Calculated properties

formula; space group; case; theory; remark; result
K3LiPb2O6; C2/m, monoclinic; -; r2SCAN; -; cell volume per atom 14.8 Å³ per atom
KAg3Br6; Cmmm; -; r2SCAN+rVV10; -; "EFG V_zz (K) -1.63 ×10²¹ V/m²; electric field gradient asymmetry η at the potassium nucleus 0.32; magnitude of e²qQ/h at the K site 2.37 MHz; highest-frequency K NQR line 1.20 MHz"
HfRuRh2B; P4/mmm, tetragonal; -; r2SCAN; -; "magnitude of e²qQ/h at the B site 0.155 MHz; highest-frequency B NQR line 0.077 MHz"
tetragonal Ti3Ge(110)/hexagonal CdSe(11-20) interface; -; -; r2SCAN+rVV10; -; "shortest interfacial contact distance 2.51 Å; interface dipole Δ -0.85 eV"
La2CoPtGe4; Amm2, orthorhombic; (010) surface, 4.3 Å film; PBEsol+DMFT; -; "highest long-lived on-site d-electron moment in the paramagnetic (PM) phase 0.193 μ_B; maximum instantaneous local moment of a d shell 1.467 μ_B; mass enhancement m*/m 1.101"
ZnNi2O4; P1; -; HSE06; -; "highest Ni on-site moment magnitude within atom-centered spheres 1.69 μ_B; highest O on-site moment magnitude within atom-centered spheres 0.16 μ_B"
FePd2Au3; P-1; -; r2SCAN; -; "elastic constant C11 233 GPa; elastic constant C12 127 GPa; elastic constant C13 129 GPa; elastic constant C22 226 GPa; elastic constant C23 147 GPa; elastic constant C33 217 GPa"
GdCuZn2; Pnma, orthorhombic; (001) surface; RPBE; relaxed again to a volume 9% larger than its try's; RPBE adsorption energy of C 2.10 eV